## AlN (P4_2/mnm, #136), Si on the N site
r2SCAN with HSE06 band edges results
remark: further charges may be stable
unpaired electron number in the q = +3 state: 0.00
unpaired electron number in the q = 0 state: 1
unpaired electron number in the q = -1 state: 0.00

## alpha-PbO2-type SnO2, Ga on the Sn site
r2SCAN with HSE06 band edges results
remark: further charges may be stable
unpaired electron number in the q = 0 state: 1
unpaired electron number in the q = -1 state: 0.00